Calculated properties

At the GGA-PBE level, Mg8SnSi3 (magnesium tin silicide) (No. 221) shows a cell volume of 270.7 Å³ and a number of formula units Z of 1.
According to r²SCAN, Ca2Ru2Zn (Immm) has a cell volume (Z = 2) of 206.0 Å³ and a volume per atom of 20.60 Å³.